Computed values

Ca4Ag3Bi (space group R-3m) by r2SCAN -> energy above hull 65 meV/atom, cohesive energy 2.88 eV/atom, states at Fermi level 0.39 per eV per atom, unenhanced Sommerfeld coefficient 7.44 mJ/(mol K²), density 5.38 g/cm³, formation energy with spin-orbit coupling -0.473 eV/atom
hexagonal Cu2HfAl (space group P63/mmc) by r2SCAN -> energy above hull 11 meV/atom, cohesive energy 4.80 eV/atom, states at Fermi level 0.31 per eV per atom, unenhanced Sommerfeld coefficient 2.92 mJ/(mol K²), density 9.23 g/cm³, formation energy with spin-orbit coupling -0.360 eV/atom
orthorhombic FePd4Pt3 (space group Pmmn) by r2SCAN -> energy above hull 24 meV/atom, cohesive energy 4.90 eV/atom, states at Fermi level 0.79 per eV per atom, unenhanced Sommerfeld coefficient 14.88 mJ/(mol K²), density 14.94 g/cm³, formation energy with spin-orbit coupling -0.134 eV/atom
cubic V6CoRh (space group Pm-3) by r2SCAN -> energy above hull 11 meV/atom, cohesive energy 5.03 eV/atom, states at Fermi level 0.57 per eV per atom, unenhanced Sommerfeld coefficient 10.64 mJ/(mol K²), density 7.55 g/cm³
orthorhombic SrZn2O3 (space group Immm) by r2SCAN -> isochoric heat capacity (50 K) 24.6 J/(mol K), isochoric heat capacity (100 K) 65.4 J/(mol K), isochoric heat capacity (200 K) 109.2 J/(mol K), isochoric heat capacity (298 K) 127.8 J/(mol K), isochoric heat capacity (600 K) 143.4 J/(mol K), isochoric heat capacity (1000 K) 147.0 J/(mol K)
orthorhombic NiRu3Ga4 (space group Pmmm) by r²SCAN, harmonic -> ratio of the lowest phonon gap's upper edge to its lower (1 if there is no gap) by r2SCAN 1, zero-point energy by r2SCAN 32.3 meV per atom, vibrational entropy at 298 K by r2SCAN 253.6 J/(mol K)
tetragonal Sr2RuAuN (space group P4/mmm) by r2SCAN -> energy above hull 42 meV/atom, cohesive energy 4.24 eV/atom, states at Fermi level 0.32 per eV per atom, unenhanced Sommerfeld coefficient 3.75 mJ/(mol K²), density 7.36 g/cm³, formation energy with spin-orbit coupling -0.612 eV/atom
Ca2PdAu (space group Fm-3m) by r2SCAN -> energy above hull 37 meV/atom, cohesive energy 3.67 eV/atom, states at Fermi level 0.51 per eV per atom, unenhanced Sommerfeld coefficient 4.80 mJ/(mol K²), density 7.06 g/cm³, formation energy with spin-orbit coupling -0.745 eV/atom
tetragonal CaMgNiGa2 (space group P4/mmm) by PBEsol+DMFT -> electronic heat capacity coefficient γ 6.000 mJ/(mol K²)
non-crystalline Nb2O5-TiO2-Ta2O5 (molar ratio 26.5:52.9:20.6) by r²SCAN+rVV10 (remark: a learned potential made the glass) -> vibrational entropy at 300 K 2.30 k_B per atom, zero-point energy 72.7 meV/atom
tetragonal Fe6GaAl (space group P4/mmm) by r2SCAN -> energy above hull 7 meV/atom, cohesive energy 4.45 eV/atom, states at Fermi level 0.40 per eV per atom, unenhanced Sommerfeld coefficient 7.44 mJ/(mol K²), density 7.42 g/cm³
Ta3Se8Br6 (space group P-1) by r²SCAN+rVV10 -> energy above hull 0.0 meV/atom, cohesive energy 4.04 eV/atom, states at Fermi level 0.06 per eV per atom, unenhanced Sommerfeld coefficient 2.2 mJ/(mol K²), density 5.75 g/cm³, formation energy with spin-orbit coupling -0.774 eV/atom
monoclinic Ag2In2SeS3 (space group C2) by r²SCAN+rVV10 -> isochoric heat capacity (50 K) 79.2 J/(mol K), isochoric heat capacity (100 K) 128.8 J/(mol K), isochoric heat capacity (200 K) 172.8 J/(mol K), isochoric heat capacity (298 K) 186.4 J/(mol K), isochoric heat capacity (600 K) 196.0 J/(mol K), isochoric heat capacity (1000 K) 198.4 J/(mol K)
ullmannite-type NiSbSe by r2SCAN -> isochoric heat capacity (50 K) 21.9 J/(mol K), isochoric heat capacity (100 K) 50.1 J/(mol K), isochoric heat capacity (200 K) 67.2 J/(mol K), isochoric heat capacity (298 K) 71.1 J/(mol K), isochoric heat capacity (600 K) 73.8 J/(mol K), isochoric heat capacity (1000 K) 74.4 J/(mol K)
CuGa2 with Pd substituted for 1 of the 7 Cu atoms and Pb for 3 of the 14 Ga atoms by r2SCAN (remark: it fails the test of stability) -> volume change on forming from the elements -3.48 %, heat of formation -0.0255 eV/atom, energy above competing phases 0.102 eV/atom
Y3CoGa5 (space group P-62m) by r2SCAN -> energy above hull 26 meV/atom, cohesive energy 4.14 eV/atom, states at Fermi level 0.33 per eV per atom, unenhanced Sommerfeld coefficient 7.11 mJ/(mol K²), density 6.51 g/cm³
YTi2Al20 (space group Fd-3m) by r2SCAN -> energy above hull 2 meV/atom, cohesive energy 3.94 eV/atom, states at Fermi level 0.29 per eV per atom, unenhanced Sommerfeld coefficient 15.6 mJ/(mol K²), density 3.11 g/cm³
monoclinic Pt3Bi4 (space group C2/m) by r²SCAN+rVV10 -> energy above hull 25 meV/atom, cohesive energy 4.33 eV/atom, states at Fermi level 0.46 per eV per atom, unenhanced Sommerfeld coefficient 7.56 mJ/(mol K²), density 13.74 g/cm³, formation energy with spin-orbit coupling -0.143 eV/atom
tetragonal ScZr2Pd3 (space group P4/mmm) by r2SCAN -> energy above hull 71 meV/atom, cohesive energy 5.30 eV/atom, states at Fermi level 0.81 per eV per atom, unenhanced Sommerfeld coefficient 11.46 mJ/(mol K²), density 8.26 g/cm³
orthorhombic Ti3Mo2Zn (space group Cmmm) by r2SCAN -> energy above hull 23 meV/atom, cohesive energy 4.62 eV/atom, states at Fermi level 0.83 per eV per atom, unenhanced Sommerfeld coefficient 11.76 mJ/(mol K²), density 7.12 g/cm³
monoclinic Mg3In4Sn2 (space group C2/c) by r2SCAN -> energy above hull 88 meV/atom, cohesive energy 2.40 eV/atom, states at Fermi level 0.38 per eV per atom, unenhanced Sommerfeld coefficient 8.01 mJ/(mol K²), density 5.82 g/cm³, formation energy with spin-orbit coupling -0.043 eV/atom
KCaRu2O8 (space group P-3m1) by r2SCAN -> energy above hull 72 meV/atom, cohesive energy 4.64 eV/atom, states at Fermi level 0.72 per eV per atom, unenhanced Sommerfeld coefficient 20.3 mJ/(mol K²), density 3.03 g/cm³
hexagonal vanadium digermanide (VGe2) (space group P6222) by r2SCAN -> vibrational entropy (50 K) 4.5 J/(mol K), vibrational entropy (100 K) 22.8 J/(mol K), vibrational entropy (200 K) 60.0 J/(mol K), vibrational entropy (298 K) 86.7 J/(mol K), vibrational entropy (600 K) 136.8 J/(mol K), vibrational entropy (1000 K) 174.6 J/(mol K)
rock-salt SrS (space group Fm-3m) by PET-OMAD-S (machine-learned potential) -> mean linear thermal expansion coefficient at 300 K 14.31 10⁻⁶/K, mean Grüneisen parameter at 300 K 1.498, heat capacity at constant pressure at 300 K 48.26 J/(mol K), entropy at 298.15 K 68.90 J/(mol K); vs measured: linear thermal expansion coefficient 14 10⁻⁶/K (rock salt, 298 K), heat capacity 11.64 cal/(mol K) (293 K), standard entropy 68.2 J/(mol K) (cubic, 298 K)